r2SCAN run on V6CP2 (C2/m) finished: conventional cell volume = 213.8 Å³, number of atoms in the cell = 18
r²SCAN+U run on LiUF4 (C2/c) finished: conventional cell volume = 327.6 Å³, number of atoms in the cell = 24, volume per atom = 13.65 Å³
r²SCAN+rVV10 run on YAlSe3 (P21/c) finished: conventional cell volume (Z = 8) = 1036 Å³, volume per atom = 25.90 Å³
PET-OMat-S (machine-learned potential) run on In2Ga2AlP5 (I-4m2) finished: conventional cell volume = 459.1 Å³, number of formula units Z = 2, volume per atom = 22.96 Å³
PET-OMat-S+D3(BJ) (machine-learned potential) run on K2NaAg3Sb2 (R-3m) finished: conventional cell volume (hexagonal axes, 24 atoms) = 682.3 Å³, volume per atom = 28.43 Å³
OFR2 run on InVSe2 (P-6m2) finished: conventional cell volume = 84.93 Å³, number of formula units Z = 1
MACE-MPA-0 (machine-learned potential) run on Sc2Mn3Ge (P63/mmc) finished: conventional cell volume = 177.4 Å³, number of atoms in the cell = 12
SevenNet-0 (machine-learned potential) run on SrCa4O5 (C2/m) finished: conventional cell volume = 296.9 Å³, number of formula units Z = 2
r²SCAN+U run on NaAg2CoF6 (Fm-3m) finished: conventional cell volume (40 atoms) = 498.4 Å³, volume per atom = 12.46 Å³
r²SCAN+rVV10 run on rhombohedral GeSe finished: conventional cell volume (hexagonal axes, 6 atoms) = 137.5 Å³, volume per atom = 22.92 Å³
AM05 run on NaAgGa2Te4 (I-4) finished: conventional cell volume = 523.3 Å³, number of formula units Z = 2
HSE06 run on NaBaHfSbO6 (F-43m) finished: conventional cell volume (40 atoms) = 531.2 Å³, volume per atom = 13.28 Å³
r2SCAN run on Ba4AlSbO8 (Cmmm) finished: conventional cell volume (28 atoms) = 429.8 Å³
PBE+D3(BJ) run on MgH4ZnO4 (P2/m) finished: conventional cell volume = 80.14 Å³, number of formula units Z = 1, volume per atom = 8.014 Å³
r²SCAN+U+rVV10 run on ordered Cs0.5Rb0.5FeI4 (C2/m) finished: conventional cell volume (24 atoms) = 1094 Å³
r²SCAN+D3(BJ) run on h-GaTe finished: conventional cell volume = 242.8 Å³, number of atoms in the cell = 8
r2SCAN run on BaAl2O4 (I41/a) finished: conventional cell volume (28 atoms) = 368.9 Å³
r2SCAN run on LaNi2Zn3 (P6/mmm) finished: conventional cell volume = 289.4 Å³, number of atoms in the cell = 18
PET-OMAD-S (machine-learned potential) run on Ti5Nb4Ir (P4/mmm) finished: conventional cell volume (10 atoms) = 162.5 Å³
PBEsol run on Ta2Au3 (I4/mmm) finished: conventional cell volume = 169.9 Å³, number of atoms in the cell = 10
r2SCAN run on Y5Cu2Au3Al15 (I4mm) finished: conventional cell volume (Z = 2) = 944.5 Å³, volume per atom = 18.89 Å³
HSE06 run on Lu2Ge2O7 (C2/m) finished: conventional cell volume (Z = 2) = 300.5 Å³
PBEsol run on NbVN2 (P-6) finished: conventional cell volume = 123.6 Å³, number of atoms in the cell = 12
revPBE run on InBP2 (P3m1) finished: conventional cell volume = 74.86 Å³, number of atoms in the cell = 4